ZrTe2 (R-3m), +2.4% uniaxial strain along [11-20]; r2SCAN+D3(BJ); lowest optical-branch frequency at the BZ center (negative for an imaginary mode) 102.0 cm-1
PtPO2F6 (Cmmm); HSE06+D3(BJ); lowest optical-branch frequency at the BZ center (negative for an imaginary mode) -735.2 cm-1
WRu5N3 (P3m1); MACE-MPA-0 (machine-learned potential); lowest optical-branch frequency at the BZ center (negative for an imaginary mode) -119.9 cm-1
CsLiSnF6 (P312, #149); PBEsol; lowest optical-branch frequency at the BZ center (negative for an imaginary mode) 48.22 cm-1; direction-averaged optical dielectric constant 2.029; long-wavelength refractive index n∞ averaged over polarisation directions 1.425; signed birefringence (nε − nω) 0.001
LaNi3Cu2 (Cmmm, #65); PBEsol; lowest optical-branch frequency at the BZ center (negative for an imaginary mode) 87.58 cm-1; total EPC strength λ 0.219; mean free path of electrons at 300 K 8.406 nm
Sc2InC (R-3m, #166); SevenNet-0 (machine-learned potential); lowest optical-branch frequency at the BZ center (negative for an imaginary mode) 66.73 cm-1
CdO (R3m), +2% uniaxial strain along [0001]; r²SCAN; lowest optical-branch frequency at the BZ center (negative for an imaginary mode) 43.61 cm-1
MgIr2Sn2 (P-3m1, #164); HSE06; lowest optical-branch frequency at the BZ center (negative for an imaginary mode) 82.35 cm-1
Sn3Se4Te2 (P3m1, #156), at 2 GPa; r2SCAN+D3(BJ); lowest optical-branch frequency at the BZ center (negative for an imaginary mode) 22.29 cm-1
2H delafossite copper aluminum oxide, +0.8% biaxial strain in the (10-10) plane; rigid-ion Morse (force field); lowest optical-branch frequency at the BZ center (negative for an imaginary mode) -64.66 cm-1
GaAl4N5 (I-4); r²SCAN; lowest optical-branch frequency at the BZ center (negative for an imaginary mode) 255.9 cm-1; average κL at 300 K 103.7 W m-1 K-1; lattice thermal conductivity κ⊥ (normal to c) at 300 K 107.6 W m-1 K-1; direction-averaged lattice contribution to the thermal conductivity at 300 K with every element isotopically pure 107.3 W m-1 K-1
ordered KSe0.75S0.25 (P3m1, #156); r²SCAN; lowest optical-branch frequency at the BZ center (negative for an imaginary mode) 44.47 cm-1
MnGa (Cmcm, #63), +3.6% shear strain between [100] and [010]; r²SCAN; lowest optical-branch frequency at the BZ center (negative for an imaginary mode) 77.71 cm-1
Pd6BBi2 (Fm-3m); PET-OMat-S (machine-learned potential); lowest optical-branch frequency at the BZ center (negative for an imaginary mode) 50.87 cm-1
1T-niobium ditelluride (P-3m1, #164); vdW-DF2; lowest optical-branch frequency at the BZ center (negative for an imaginary mode) 95.69 cm-1
ZrPt3S8 (P-3m1); LDA; lowest optical-branch frequency at the BZ center (negative for an imaginary mode) -132.3 cm-1
BaHg2 (Imma, #74), on the lattice of BaIn2; r²SCAN (remark: doubtful); lowest optical-branch frequency at the BZ center (negative for an imaginary mode) 13.17 cm-1
MnFeGa2 (Fm-3m, #225); r²SCAN; lowest optical-branch frequency at the BZ center (negative for an imaginary mode) 147.6 cm-1
Cs3Au2I (Immm, #71), -3% uniaxial strain along [001], other dimensions held; PET-OMat-S (machine-learned potential); lowest optical-branch frequency at the BZ center (negative for an imaginary mode) 25.51 cm-1
AuAsTe4 (C2/m, #12), +0.75% uniaxial strain along [100]; MACE-MPA-0 (machine-learned potential); lowest optical-branch frequency at the BZ center (negative for an imaginary mode) 31.20 cm-1
AuSeCl (P-1, #2); LDA; lowest optical-branch frequency at the BZ center (negative for an imaginary mode) 46.30 cm-1
Ga7P3As4 (R3m, #160); r²SCAN; lowest optical-branch frequency at the BZ center (negative for an imaginary mode) 39.71 cm-1; average κL at 300 K 31.65 W m-1 K-1; lattice thermal conductivity κ⊥ (normal to c) at 300 K 36.04 W m-1 K-1; κL,c(300 K) 22.86 W m-1 K-1; direction-averaged lattice contribution to the thermal conductivity at 300 K with every element isotopically pure 32.52 W m-1 K-1
LiRbTe (F-43m, #216); PBEsol; lowest optical-branch frequency at the BZ center (negative for an imaginary mode) 106.0 cm-1; direction-averaged optical dielectric constant 4.193; long-wavelength refractive index n∞ averaged over polarisation directions 2.048; signed birefringence (nε − nω) 0.000
spinel MgTi2O4, +2% uniaxial strain along [001], other dimensions held; PBEsol; lowest optical-branch frequency at the BZ center (negative for an imaginary mode) 172.3 cm-1
TiNiGe (P-6m2, #187); SevenNet-0 (machine-learned potential); lowest optical-branch frequency at the BZ center (negative for an imaginary mode) 110.5 cm-1
ScPd2Zn (P4/mmm, #123); PET-OMat-S (machine-learned potential); lowest optical-branch frequency at the BZ center (negative for an imaginary mode) 100.2 cm-1
wurtzite MgTe (P63mc), +4.5% shear strain between [11-20] and [1-100]; r²SCAN; lowest optical-branch frequency at the BZ center (negative for an imaginary mode) 40.38 cm-1; direction-averaged optical dielectric constant 4.959; long-wavelength refractive index n∞ averaged over polarisation directions 2.227
C15 NbCr2 (Fd-3m), +0.8% uniaxial strain along [001]; PBEsol; lowest optical-branch frequency at the BZ center (negative for an imaginary mode) 192.2 cm-1
K5H4I (Immm, #71); r²SCAN; lowest optical-branch frequency at the BZ center (negative for an imaginary mode) -48.74 cm-1; direction-averaged optical dielectric constant 2.624; long-wavelength refractive index n∞ averaged over polarisation directions 1.620
W2MoPt (P4/mmm, #123); PET-OMAD-S (machine-learned potential); lowest optical-branch frequency at the BZ center (negative for an imaginary mode) 122.5 cm-1
NbCu3 (P63/mmc); PET-OMat-S (machine-learned potential); lowest optical-branch frequency at the BZ center (negative for an imaginary mode) 59.41 cm-1
Ga2At3 (I41/amd, #141), +1.5% biaxial strain in the (110) plane; PBEsol; lowest optical-branch frequency at the BZ center (negative for an imaginary mode) -26.09 cm-1